monoclinic ordered Mg₀.₆₂₅Zn₀.₃₇₅ (C2/m, monoclinic) / r2SCAN / reflectance (450 nm): 88 % / reflectance (550 nm): 88 % / reflectance (633 nm): 88 % / reflectance (650 nm): 88 %
In2PSb (P1), Ge substituting for Sb (site 2 of 2), 1 in 9 / r2SCAN+SOC (remark: doubtful: it includes the strain energy of another functional's geometry) / substitution energy: 0.94 eV
orthorhombic Ba₂ZrO₃ (barium zirconium oxide) (Immm, orthorhombic) / r2SCAN / states at the Fermi level per eV per atom of its element (Ba 5d): 0.20 / states at the Fermi level per eV per atom of its element (Zr 4d): 0.24 / states at the Fermi level per eV per atom of its element (O 2p): 0.008
orthorhombic CTe₂ (Pbcn, orthorhombic) / rVV10 (remark: doubtful) / mean electron effective mass: 0.59 m_e
monoclinic C₁₄H₈S₂ (P2₁/c, monoclinic), under 8 GPa pressure / r2SCAN+D4 / calculated band gap: 2.09 eV
rhombohedral Y₈Te₃ (yttrium telluride) (R3̄m, rhombohedral) / SevenNet-0 (machine-learned potential) / formation energy: -0.67 eV/atom
Y2MgVO6 (P21/c), (001) surface, ending in Y2O2 over 2 O, from the bulk band edges / r2SCAN+U / surface ionization energy: 3.42 eV
hexagonal GeS (P6₃mc, hexagonal) / HSE06 / calculated band gap: 2.58 eV; vs observed: GeS (B16, Pnma): band gap 1.77 eV
monoclinic ReGe₂ (rhenium germanide) (C2/m, monoclinic) / r2SCAN / shear modulus: 104 GPa / Young's modulus: 260 GPa / Poisson ratio: 0.25 / density: 11.4 g/cm³ / hydrostatic bulk modulus: 168 GPa / universal anisotropy index: 0.66
triclinic C₇H₁₃N₅ (P1̄, triclinic) / r2SCAN+rVV10 / volume: 7.8 Å³/atom
monoclinic Ni₄PdCu intermetallic (C2/m, monoclinic) / r2SCAN / nearest neighbours (Ni–Ni): 2.46 Å / nearest neighbours (Ni–Cu): 2.49 Å / nearest neighbours (Ni–Pd): 2.53 Å
tetragonal MgGa intermetallic (P4/mmm, tetragonal) / r2SCAN / electrons per atom (filled shells, Ga 4s): 1.5 / band centre from the Fermi level (filled shells, Ga 4s): -6.04 eV / electrons per atom (filled shells, Ga 4p): 2.8 / band centre from the Fermi level (filled shells, Ga 4p): -3.10 eV
TaN(110) (rock salt structure) with a Bi(0001) overlayer / r2SCAN+rVV10 / spacing: 2.59 Å
tetragonal ordered Hf₀.₂Zr₀.₈ (I4/m, tetragonal) / HSEsol / lowest optical phonon at the zone centre (negative if imaginary): 88.28 cm⁻¹
triclinic CsSnSe₂S (P1̄, triclinic) / r2SCAN+rVV10 / rms displacement at 298 K (Cs, a): 0.152 Å / rms displacement at 298 K (Cs, b): 0.200 Å / rms displacement at 298 K (Cs, c): 0.180 Å / rms displacement at 298 K (Sn, a): 0.107 Å / rms displacement at 298 K (Sn, b): 0.120 Å / rms displacement at 298 K (Sn, c): 0.160 Å
Hg0.375Zn0.625S/Ge on Ge(110) / HSE06 with spin–orbit coupling (remark: this method failed a lab check: barrier for electrons) / electron barrier from the first layer into the second: 0.440 eV
monoclinic La₃IrNSe (P2₁/m, monoclinic) / r2SCAN+rVV10 / states at Fermi level with spin-orbit coupling: 0.47 per eV per atom
monoclinic Ba₈RhAu₂ intermetallic (C2/m, monoclinic) / r2SCAN+rVV10 (remark: metallic, and in good metals electrons carry most of the heat) / bulk over shear modulus: 2.49 / longitudinal sound speed: 1.94 km/s / transverse sound speed: 0.99 km/s / mean sound speed: 1.11 km/s / Debye temperature: 89 K / minimum lattice thermal conductivity: 0.16 W/(m K)
trigonal Rb₃Mn₂PdCl₉ (rubidium manganese palladium chloride) (P3̄m1, trigonal) / r2SCAN+U+rVV10 / energy above hull: 15 meV/atom / density: 3.51 g/cm³
tetragonal VSbO₄ (I4₁md, tetragonal), (321)-oriented surface / r2SCAN (remark: may be polar) / surface energy: 0.93 J/m2
monoclinic Ag₆W₃O₈(TeO₃)₄ (C2/c, monoclinic), Mn_Te, Wyckoff site 8f, x = 0.08, y = 0.36, z = 0.04 / r2SCAN with HSE06 band edges / zero phonon line (electron capture at charge 0): 2.15 eV / relaxation energy (electron capture at charge 0): 1.12 eV / mean phonon energy (electron capture at charge 0): 61 meV / emission peak if radiative (electron capture at charge 0): 1.03 eV / emission width at 300 K (electron capture at charge 0): 0.68 eV
monoclinic CuP₂O₆ (C2/c, monoclinic) / r2SCAN+U / mean field temperature: 3.3 K / Curie Weiss temperature: -3.0 K / magnon bandwidth: 1.8 meV / fastest magnon speed: 1.2 km/s / slowest magnon speed: 0.05 km/s
Ca₃PN(100) (Pm3̄m) with a CaO₂(001) (I4/mmm) overlayer / r2SCAN+rVV10 with HSE06 band edges / valence offset (film less substrate): -2.39 eV / conduction offset (film less substrate): 1.10 eV
monoclinic Pd₂Au₂In intermetallic (C2/m, monoclinic) / r2SCAN / interband ε2 (0.5 eV): 34 / interband ε2 (0.75 eV): 10 / interband ε2 (1 eV): 7.0 / interband ε2 (1.25 eV): 8.2 / interband ε2 (1.5 eV): 9.3 / interband ε2 (2 eV): 11